At the r²SCAN+SOC level, holes in Ca3Ga2O6 (I4/mmm) shows a largest ratio of power factor to scattering time at 300 K of 5.9 ×10¹⁰ W/(m K² s), a largest ratio of power factor to scattering time at 600 K of 17 ×10¹⁰ W/(m K² s) and a largest ratio of power factor to scattering time at 900 K of 36 ×10¹⁰ W/(m K² s).

At the r²SCAN shifted to the HSE06 gap level, Li4CrSbPo2O12 (P1) shows a theoretical E_onset − E_g of 0.18 eV, a direct absorption edge (α = 10 μm⁻¹) of 1.18 eV, a linear absorption coefficient (direct transitions, 589 nm) of 16 per μm and an ideal solar cell efficiency for a 0.5 μm thick absorber with direct absorption only of 19.0 %.

According to r²SCAN, the (100) facet of Hf4Fe4Ge3Si4 (I4/mmm) has a surface energy of 1.88 J/m².

At the PET-OMat-S (machine-learned potential) level, Hg4P6N12O (I-43m) shows a compression modulus of 149 GPa.